Simulation summary

crystal & symmetry & case & experiment & theory & remark & result \\
\hline
germanium monosulfide (GeS) & P2$_{1}$/m, #11 & temperature: 600 K & - & r2SCAN+rVV10 & - & lattice thermal conductivity κ$_{L}$ in the a direction 1.7 W/(m K); lattice contribution to the b-axis thermal conductivity 3.7 W/(m K); κ$_{L}$ along c 1.1 W/(m K) \\
geikielite (magnesium titanate) & R-3, #148 & temperature: 300 K & thermal conductivity 6.7 W/(m K) (ceramic, 298 K, 1.7% porosity) & r2SCAN meta-GGA & - & lattice thermal conductivity κ$_{L}$ in the a direction 12 W/(m K); lattice contribution to the b-axis thermal conductivity 12 W/(m K); κ$_{L}$ along c 11 W/(m K) \\
AlB2-type hafnium diboride & - & temperature: 600 K & - & r2SCAN meta-GGA & metallic, and in good metals electrons carry most of the heat; by r2SCAN, their part is 140 W/(m K) at 300 K; the lattice part leaves out scattering by electrons, so may be too high & lattice thermal conductivity κ$_{L}$ in the a direction 41 W/(m K); lattice contribution to the b-axis thermal conductivity 41 W/(m K); κ$_{L}$ along c 36 W/(m K) \\
Ce$_{3}$AgGeS$_{7}$ & P6$_{3}$, #173 & temperature: 300 K & - & r2SCAN meta-GGA & - & phonon thermal conductivity 1.8 W/(m K); isotopically pure lattice thermal conductivity 1.9 W/(m K); lattice thermal conductivity κ$_{L}$ for 100 nm grains 1.4 W/(m K); phonon thermal diffusivity 1.1 mm²/s; constant-volume volumetric heat capacity ρc_v 1.68 MJ/(m³ K); heat-capacity-weighted anharmonic phonon linewidth as a percentage of frequency 2.1 \\
Mg$_{2}$CdSe$_{3}$ & Cc, #9 & temperature: 300 K & - & r2SCAN+rVV10 & - & lattice thermal conductivity κ$_{L}$ in the a direction 5.7 W/(m K); lattice contribution to the b-axis thermal conductivity 5.0 W/(m K); κ$_{L}$ along c 5.5 W/(m K) \\
D8m pentavanadium trisilicide & - & temperature: 300 K & thermal conductivity 13 W/(m K) (293 K) & r2SCAN meta-GGA & metallic, and in good metals electrons carry most of the heat; the lattice part leaves out scattering by electrons, so may be too high & phonon thermal conductivity 16 W/(m K); isotopically pure lattice thermal conductivity 16 W/(m K); lattice thermal conductivity κ$_{L}$ for 100 nm grains 10 W/(m K); phonon thermal diffusivity 5.9 mm²/s; constant-volume volumetric heat capacity ρc_v 2.74 MJ/(m³ K); heat-capacity-weighted anharmonic phonon linewidth as a percentage of frequency 0.51 \\
full-Heusler Fe$_{2}$TiGe & Fm-3m, #225 & temperature: 600 K & - & r2SCAN meta-GGA & - & phonon thermal conductivity 22 W/(m K); isotopically pure lattice thermal conductivity 25 W/(m K); lattice thermal conductivity κ$_{L}$ for 100 nm grains 18 W/(m K); phonon thermal diffusivity 6.6 mm²/s; constant-volume volumetric heat capacity ρc_v 3.40 MJ/(m³ K); heat-capacity-weighted anharmonic phonon linewidth as a percentage of frequency 0.40 \\
ZnZrNb$_{2}$O$_{8}$ & P2, #3 & temperature: 300 K & - & r2SCAN meta-GGA & - & phonon thermal conductivity 3.3 W/(m K); isotopically pure lattice thermal conductivity 3.3 W/(m K); lattice thermal conductivity κ$_{L}$ for 100 nm grains 2.7 W/(m K); phonon thermal diffusivity 1.2 mm²/s; constant-volume volumetric heat capacity ρc_v 2.71 MJ/(m³ K); heat-capacity-weighted anharmonic phonon linewidth as a percentage of frequency 3.1 \\
Ba$_{3}$P$_{3}$N$_{7}$ & P2/c, #13 & temperature: 300 K & - & r2SCAN meta-GGA & - & phonon thermal conductivity 6.3 W/(m K); isotopically pure lattice thermal conductivity 6.3 W/(m K); lattice thermal conductivity κ$_{L}$ for 100 nm grains 3.4 W/(m K); phonon thermal diffusivity 3.4 mm²/s; constant-volume volumetric heat capacity ρc_v 1.83 MJ/(m³ K); heat-capacity-weighted anharmonic phonon linewidth as a percentage of frequency 1.1 \\
K$_{2}$GdF$_{5}$ & Pnma, #62 & temperature: 300 K & - & r2SCAN meta-GGA & - & lattice thermal conductivity κ$_{L}$ in the a direction 1.0 W/(m K); lattice contribution to the b-axis thermal conductivity 1.5 W/(m K); κ$_{L}$ along c 0.99 W/(m K) \\
indium phosphate (InPO$_{4}$) & Pnma, #62 & temperature: 600 K & - & r2SCAN meta-GGA & - & phonon thermal conductivity 2.2 W/(m K); isotopically pure lattice thermal conductivity 2.2 W/(m K); lattice thermal conductivity κ$_{L}$ for 100 nm grains 1.8 W/(m K); phonon thermal diffusivity 0.75 mm²/s; constant-volume volumetric heat capacity ρc_v 2.89 MJ/(m³ K); heat-capacity-weighted anharmonic phonon linewidth as a percentage of frequency 5.4 \\
lanthanum(III) selenide (La$_{2}$Se$_{3}$) & P2$_{1}$/m, #11 & temperature: 300 K & - & r2SCAN+rVV10 & - & lattice thermal conductivity κ$_{L}$ in the a direction 2.1 W/(m K); lattice contribution to the b-axis thermal conductivity 3.0 W/(m K); κ$_{L}$ along c 1.8 W/(m K) \\
NaCdSb & Pnma, #62 & temperature: 300 K & - & r2SCAN+rVV10 & - & phonon thermal conductivity 1.0 W/(m K); isotopically pure lattice thermal conductivity 1.0 W/(m K); lattice thermal conductivity κ$_{L}$ for 100 nm grains 0.81 W/(m K); phonon thermal diffusivity 0.68 mm²/s; constant-volume volumetric heat capacity ρc_v 1.53 MJ/(m³ K); heat-capacity-weighted anharmonic phonon linewidth as a percentage of frequency 4.6 \\
AlSnO(BO$_{3}$) & Pnma, #62 & temperature: 300 K & - & r2SCAN meta-GGA & - & lattice thermal conductivity κ$_{L}$ in the a direction 6.4 W/(m K); lattice contribution to the b-axis thermal conductivity 10 W/(m K); κ$_{L}$ along c 6.3 W/(m K) \\
Ca$_{3}$AlAs$_{3}$ & Pnma, #62 & temperature: 300 K & - & r2SCAN meta-GGA & - & phonon thermal conductivity 2.3 W/(m K); isotopically pure lattice thermal conductivity 2.4 W/(m K); lattice thermal conductivity κ$_{L}$ for 100 nm grains 1.8 W/(m K); phonon thermal diffusivity 1.5 mm²/s; constant-volume volumetric heat capacity ρc_v 1.58 MJ/(m³ K); heat-capacity-weighted anharmonic phonon linewidth as a percentage of frequency 1.4 \\
Mn$_{2}$PtS$_{6}$ & C2/m, #12 & temperature: 600 K & - & r2SCAN+rVV10 & - & lattice thermal conductivity κ$_{L}$ in the a direction 7.3 W/(m K); lattice contribution to the b-axis thermal conductivity 30 W/(m K); κ$_{L}$ along c 5.5 W/(m K) \\
MgCrF$_{4}$ & C2/c, #15 & temperature: 600 K & - & r2SCAN+U & - & lattice thermal conductivity κ$_{L}$ in the a direction 3.1 W/(m K); lattice contribution to the b-axis thermal conductivity 1.3 W/(m K); κ$_{L}$ along c 3.1 W/(m K) \\
CaLaCrTiO$_{6}$ & Pc, #7 & temperature: 300 K & - & r2SCAN+U & - & lattice thermal conductivity κ$_{L}$ in the a direction 5.0 W/(m K); lattice contribution to the b-axis thermal conductivity 4.9 W/(m K); κ$_{L}$ along c 5.0 W/(m K) \\
BiPt$_{3}$O$_{8}$ & P6$_{3}$mc, #186 & temperature: 600 K & - & r2SCAN meta-GGA & metallic, and in good metals electrons carry most of the heat; the lattice part leaves out scattering by electrons, so may be too high & lattice thermal conductivity κ$_{L}$ in the a direction 9.0 W/(m K); lattice contribution to the b-axis thermal conductivity 9.0 W/(m K); κ$_{L}$ along c 2.5 W/(m K) \\
Ba$_{2}$AlRuO$_{6}$ & R-3m, #166 & temperature: 600 K & - & r2SCAN meta-GGA & - & lattice thermal conductivity κ$_{L}$ in the a direction 2.6 W/(m K); lattice contribution to the b-axis thermal conductivity 2.6 W/(m K); κ$_{L}$ along c 3.3 W/(m K) \\
MgHfN$_{2}$ & Pnma, #62 & temperature: 600 K & - & r2SCAN meta-GGA & - & lattice thermal conductivity κ$_{L}$ in the a direction 7.8 W/(m K); lattice contribution to the b-axis thermal conductivity 16 W/(m K); κ$_{L}$ along c 6.6 W/(m K) \\
CuAl2-type Ta$_{2}$Ni & - & temperature: 600 K & - & r2SCAN meta-GGA & metallic, and in good metals electrons carry most of the heat; by r2SCAN, their part is 18 W/(m K) at 300 K; the lattice part leaves out scattering by electrons, so may be too high & phonon thermal conductivity 9.3 W/(m K); isotopically pure lattice thermal conductivity 9.5 W/(m K); lattice thermal conductivity κ$_{L}$ for 100 nm grains 6.4 W/(m K); phonon thermal diffusivity 3.5 mm²/s; constant-volume volumetric heat capacity ρc_v 2.64 MJ/(m³ K); heat-capacity-weighted anharmonic phonon linewidth as a percentage of frequency 0.89 \\
CaSc$_{2}$VO$_{6}$ & P1, #1 & temperature: 300 K & - & r2SCAN+U & - & phonon thermal conductivity 5.8 W/(m K); isotopically pure lattice thermal conductivity 5.8 W/(m K); lattice thermal conductivity κ$_{L}$ for 100 nm grains 3.9 W/(m K); phonon thermal diffusivity 2.1 mm²/s; constant-volume volumetric heat capacity ρc_v 2.72 MJ/(m³ K); heat-capacity-weighted anharmonic phonon linewidth as a percentage of frequency 3.0 \\
LiMgAlF$_{6}$ & P321, #150 & temperature: 600 K & - & r2SCAN meta-GGA & - & lattice thermal conductivity κ$_{L}$ in the a direction 3.3 W/(m K); lattice contribution to the b-axis thermal conductivity 3.3 W/(m K); κ$_{L}$ along c 3.1 W/(m K) \\
ordered Mg$_{0.5}$Hg$_{0.5}$Se & P3m1, #156 & temperature: 300 K & - & r2SCAN+rVV10 & - & lattice thermal conductivity κ$_{L}$ in the a direction 2.0 W/(m K); lattice contribution to the b-axis thermal conductivity 2.0 W/(m K); κ$_{L}$ along c 0.95 W/(m K) \\
CaCuAs & P6$_{3}$/mmc, #194 & temperature: 600 K & - & r2SCAN meta-GGA & - & phonon thermal conductivity 2.6 W/(m K); isotopically pure lattice thermal conductivity 2.6 W/(m K); lattice thermal conductivity κ$_{L}$ for 100 nm grains 2.1 W/(m K); phonon thermal diffusivity 1.3 mm²/s; constant-volume volumetric heat capacity ρc_v 2.06 MJ/(m³ K); heat-capacity-weighted anharmonic phonon linewidth as a percentage of frequency 3.2 \\
lithium tellurite (Li$_{2}$TeO$_{3}$) & C2/c, #15 & temperature: 600 K & - & r2SCAN+rVV10 & - & lattice contribution to the b-axis thermal conductivity 3.9 W/(m K) \\
CdSnGeAsP & P1 & at 600 K & - & r2SCAN meta-GGA & - & phonon thermal conductivity 1.4 W/(m K); isotopically pure lattice thermal conductivity 1.4 W/(m K); lattice thermal conductivity κ$_{L}$ for 100 nm grains 1.0 W/(m K); phonon thermal diffusivity 0.84 mm²/s; constant-volume volumetric heat capacity ρc_v 1.69 MJ/(m³ K); heat-capacity-weighted anharmonic phonon linewidth as a percentage of frequency 4.3 \\
Zn$_{2}$GaCr$_{3}$Te$_{8}$ & R-3m, #166 & temperature: 600 K & - & r2SCAN+rVV10 & - & phonon thermal conductivity 2.6 W/(m K); isotopically pure lattice thermal conductivity 2.6 W/(m K); lattice thermal conductivity κ$_{L}$ for 100 nm grains 1.5 W/(m K); phonon thermal diffusivity 1.7 mm²/s; constant-volume volumetric heat capacity ρc_v 1.55 MJ/(m³ K); heat-capacity-weighted anharmonic phonon linewidth as a percentage of frequency 2.9 \\
BiNi$_{2}$ScO$_{6}$ & R3, #146 & temperature: 600 K & - & r2SCAN+U & - & lattice thermal conductivity κ$_{L}$ in the a direction 4.8 W/(m K); lattice contribution to the b-axis thermal conductivity 4.8 W/(m K); κ$_{L}$ along c 5.1 W/(m K) \\
Gd3YO6 & R-3 & at 300 K & - & r2SCAN meta-GGA & - & lattice thermal conductivity κ$_{L}$ in the a direction 10 W/(m K); lattice contribution to the b-axis thermal conductivity 10 W/(m K); κ$_{L}$ along c 9.5 W/(m K) \\
Na$_{4}$TlIn$_{3}$O$_{8}$ & R-3m, #166 & temperature: 300 K & - & r2SCAN meta-GGA & - & phonon thermal conductivity 6.0 W/(m K); isotopically pure lattice thermal conductivity 6.0 W/(m K); lattice thermal conductivity κ$_{L}$ for 100 nm grains 4.0 W/(m K); phonon thermal diffusivity 2.2 mm²/s; constant-volume volumetric heat capacity ρc_v 2.77 MJ/(m³ K); heat-capacity-weighted anharmonic phonon linewidth as a percentage of frequency 2.8 \\